YMnB4 in Pbam, no. 55 by r²SCAN => unit cell volume (Z = 4) 233.3 Å³, volume per atom 9.720 Å³
Ga6AlSb7 in Imm2, no. 44 by r²SCAN => volume of the conventional unit cell 810.6 Å³, number of formula units Z 2, volume per atom 28.95 Å³
NbWCr2N2 in P4/nmm by PBEsol => unit-cell volume (Z = 2) 128.8 Å³
BiRuO4 in P21/c, no. 14 by r²SCAN => cell volume 302.9 Å³, number of formula units Z 4, volume per atom 12.62 Å³